Calculated properties

Crystal & Space group & System & Method & Remark & Result \\
\hline
Ti2O3 & Immm, #71 & (011)-oriented surface, outermost layer O, subsurface Ti, O and Ti & r²SCAN+U & - & moment within spheres of topmost atoms (Ti) 0.64 μB \\
Lu2IrGa8 & P4/mmm, #123 & (113)-oriented surface & r2SCAN meta-GGA & - & work function 4.35 eV \\
BaTe4O9 & C2/c, #15 & V_{O} center, at (0.01, 0.5, 0.06), Wyckoff 8f & r²SCAN with HSE06 band edges & further charges may be stable & transition level above valence band (+2/0) 1.92 eV; transition level below conduction band (+2/0) 2.38 eV \\
Na2CdI4 & Cmmm, #65 & - & r²SCAN+D4 & - & calculated band gap 2.88 eV \\
phe-BeP2N4 & - & - & r2SCAN meta-GGA & - & shear modulus 149 GPa; Young's modulus 370 GPa; Poisson ratio 0.24; density 3.25 g/cm³; hydrostatic bulk modulus 238 GPa; universal anisotropy index 0.26 \\
NaTi2O2N & P-3m1, #164 & - & r2SCAN meta-GGA & - & magnetic moment 0.00 μB per atom \\
BaPtPuO6 & P-31c, #163 & - & r2SCAN meta-GGA & - & volume 16.3 Å³ per atom \\
ZnInCrSe4 & Imma, #74 & - & r2SCAN meta-GGA & - & calculated least direct gap 1.28 eV \\
Hf2ON2 & I4/mmm, #139 & Sm_{Hf} center & r²SCAN with HSE06 band edges & further charges may be stable & unpaired electrons outside 4f shells (charge 0) 1; unpaired electrons outside 4f shells (charge -1) 0.00 \\
Ca2LaPd9 & R-3m, #166 & - & r2SCAN meta-GGA & - & absorption of a small sphere in water (400 to 700 nm) 17 μm²/μm³; absorption of a small sphere in water (700 to 1350 nm) 4.5 μm²/μm³ \\
InGa2BP4 & R3m & -0.5% biaxial strain in the (0001) plane & GFN1-xTB (tight binding) & without LO-TO splitting & highest zone-center phonon 650 cm⁻¹ \\
NaTlFe2I8 & C2/m, #12 & - & r²SCAN+U+rVV10 & - & electrons per atom (filled shells, Tl 6s) 2.0; band centre from the valence band top (filled shells, Tl 6s) -3.96 eV; electrons per atom (filled shells, Tl 6p) 0.9; electrons per atom (filled shells, Fe 3d) 6.1; band centre from the valence band top (filled shells, Fe 3d) -5.59 eV; electrons per atom (filled shells, I 5p) 5.4 \\
ZrW2 on an InGaP2(110) substrate & - & - & r²SCAN with HSE06 band edges & this method failed its lab check & electron barrier 0.68 eV; hole barrier 1.06 eV \\
ZrTi2Nb & P4/mmm, #123 & - & r2SCAN meta-GGA & - & largest spin moment within a sphere 1.11 μB \\
AlSbO4 & P2/c, #13 & - & GGA-PBEsol & - & mean electronic relative permittivity 4.188; long-wavelength refractive index (mean over directions) 2.046 \\
SrAg3Se3 & R-3, #148 & - & r²SCAN+rVV10 & - & mean Bader basin volume (Ag) 21.0 Å³; mean Bader basin volume (Sr) 18.8 Å³; mean Bader basin volume (Se) 30.9 Å³ \\